Calculated properties

GGA-PBEsol run on Ga2LaAg3O6 (space group C2/m) finished: unit cell volume = 331.0 Å³, number of formula units Z = 2, volume per atom = 13.79 Å³
r²SCAN+U+rVV10 run on VTl2RbBr6 (space group R-3) finished: unit cell volume (hexagonal axes, 30 atoms) = 1024 Å³
MACE-MPA-0 (machine-learned potential) run on hexagonal Laves phase Fe2Ti finished: unit cell volume (12 atoms) = 154.9 Å³
SevenNet-l3i5 (machine-learned potential) run on ZnSiS3 (space group R-3) finished: volume of the conventional unit cell (hexagonal axes, Z = 6) = 615.0 Å³
r²SCAN run on Bi3O4Cl (space group C2/c) finished: cell volume (32 atoms) = 610.9 Å³
PET-OMat-S (machine-learned potential) run on Ni2GeSi (space group P21) finished: unit cell volume = 98.63 Å³, number of formula units Z = 2
GGA-PBEsol run on CoV4Ta5 (space group P4/mmm) finished: unit cell volume (Z = 1) = 150.0 Å³, volume per atom = 15.00 Å³
MACE-MPA-0 (machine-learned potential) run on Rh2AlSi (space group P4/mmm) finished: cell volume V (4 atoms) = 52.93 Å³, volume per atom = 13.23 Å³
r²SCAN run on In7AlP7As (space group Pm) finished: conventional cell volume (16 atoms) = 405.1 Å³
PET-OMAD-S (machine-learned potential) run on Ga4In2P2SbAs3 (space group P1) finished: unit cell volume (12 atoms) = 292.9 Å³
HSE06+D3 run on Bi2TeSeS (space group C2/m) finished: volume of the conventional unit cell (20 atoms) = 598.5 Å³
r²SCAN+D3(BJ) run on AuLa2LiO2Te2 (space group P-4m2) finished: volume of the conventional unit cell (Z = 1) = 170.7 Å³